DFT results

Calculations on Ni3Pt2Ag2 (R-3m, No. 166) with r2SCAN+rVV10 yield a volume of the conventional unit cell (hexagonal axes, Z = 3) of 289.0 Å³.
Calculations on WTiSi3C5 (P3m1, No. 156) with OFR2 yield a unit cell volume of 114.5 Å³ and a number of atoms in the cell of 10.
With r2SCAN, we obtain for delafossite silver indium oxide a unit cell volume (hexagonal axes) of 177.0 Å³, a number of formula units Z of 3 and a volume per atom of 14.75 Å³.
Calculations on Hf4SiTe5 (C2/m) with r2SCAN+rVV10 yield a cell volume of 528.8 Å³, a number of formula units Z of 2 and a volume per atom of 26.44 Å³.
With r2SCAN+rVV10, we obtain for Na2PdTe (P-3m1, No. 164) a unit-cell volume of 109.1 Å³ and a number of atoms in the cell of 4.
Calculations on Tl4Au3Te4 (C2/m) with r2SCAN+rVV10 yield a unit cell volume of 661.3 Å³ and a number of atoms in the cell of 22.
Calculations on Mg3Cd2Se5 (R-3m, No. 166) with SOGGA yield a volume of the unit cell (hexagonal axes) of 628.0 Å³ and a number of formula units Z of 3.
Calculations on Hf5TiCr2N8 (I4/mmm, No. 139) with PET-OMat-S (machine-learned potential) yield a unit-cell volume of 349.0 Å³, a number of formula units Z of 2 and a volume per atom of 10.90 Å³.
Calculations on In2GaAlN4 (Pm) with rSCAN yield a cell volume V of 105.4 Å³ and a number of formula units Z of 1.
With r2SCAN+U+rVV10, we obtain for Cu2O3 (dicopper trioxide) (Fdd2, No. 43) a cell volume V (40 atoms) of 387.6 Å³ and a volume per atom of 9.690 Å³.
With PBEsol, we obtain for Cu2ScAlS3Se (P1, No. 1) a unit cell volume of 157.6 Å³ and a number of atoms in the cell of 8.
Calculations on BaZrN2 (P4/nmm, No. 129) with HSE06 yield a volume of the unit cell of 144.8 Å³ and a number of formula units Z of 2.
With vdW-DF3-opt2, we obtain for Ag7AsS6 (P213) a unit cell volume (56 atoms) of 1142 Å³.
With SG4, we obtain for AlIn2Se2S2 (C2/m) a unit cell volume of 298.2 Å³, a number of atoms in the cell of 14 and a volume per atom of 21.30 Å³.
Calculations on MgZn5O6 (P-3m1, No. 164) with PET-OMat-S (machine-learned potential) yield a volume of the conventional unit cell of 121.5 Å³, a number of formula units Z of 1 and a volume per atom of 10.12 Å³.
Calculations on BAl3PSb3 (R3m, No. 160) with r2SCAN+SOC yield a unit cell volume (hexagonal axes) of 601.8 Å³ and a number of formula units Z of 3.
With PBEsol, we obtain for tetragonal thallium monosulfide (I4/mcm, No. 140) a conventional cell volume (Z = 8) of 405.0 Å³.
Calculations on Hg2SeTe (Pmm2, No. 25) with Stillinger-Weber (force field) yield a unit cell volume of 370.1 Å³ and a number of formula units Z of 3.
With MACE-MPA-0 (machine-learned potential), we obtain for Sc5Sb4O (Immm, No. 71) a unit cell volume of 449.6 Å³, a number of formula units Z of 2 and a volume per atom of 22.48 Å³.
Calculations on Nb3Ru2Ir (Cmmm, No. 65) with r2SCAN yield a unit cell volume (Z = 4) of 380.4 Å³.
Calculations on Mg2ZnS2Se (Cmc21) with PBEsol yield a cell volume of 540.6 Å³ and a number of atoms in the cell of 24.
Calculations on Ta4Cr3 (I4/mmm, No. 139) with PBEsol yield a conventional cell volume of 207.7 Å³ and a number of formula units Z of 2.
Calculations on MgZn2O3 (P3m1, No. 156) with MACE-MPA-0 (machine-learned potential) yield a cell volume V of 147.8 Å³ and a number of formula units Z of 2.
Calculations on InAlO3 (Cm, No. 8) with SevenNet-l3i5 (machine-learned potential) yield a conventional cell volume (20 atoms) of 231.2 Å³ and a volume per atom of 11.56 Å³.
With r2SCAN, we obtain for NaGaSi3As2 (R3m, No. 160) a volume of the conventional unit cell (hexagonal axes, Z = 3) of 459.7 Å³.
With PET-OMat-S (machine-learned potential), we obtain for Co3SiGe2 (P-3m1, No. 164) a conventional cell volume (6 atoms) of 71.77 Å³.
With vdW-DF2, we obtain for Na2HgSnCl6 (R3, No. 146) a conventional cell volume (hexagonal axes, 30 atoms) of 844.6 Å³.
Calculations on LiAgMgBr4 (Imma, No. 74) with r2SCAN+rVV10 yield a cell volume V (Z = 4) of 716.5 Å³ and a volume per atom of 25.59 Å³.
Calculations on Ba2Ru3ZnP4 (P4/nmm, No. 129) with r2SCAN+rVV10 yield a cell volume of 388.0 Å³, a number of atoms in the cell of 20 and a volume per atom of 19.40 Å³.
Calculations on YMoN3 (P2_1/m, No. 11) with LDA yield a cell volume V of 147.8 Å³, a number of atoms in the cell of 10 and a volume per atom of 14.78 Å³.
With PBEsol, we obtain for MgPd5Al4 (P4/mmm, No. 123) a volume of the unit cell of 144.2 Å³ and a number of atoms in the cell of 10.
With PET-MAD-S 1.6 (machine-learned potential), we obtain for TaV2Si6 (C222, No. 21) a cell volume of 235.0 Å³ and a number of atoms in the cell of 18.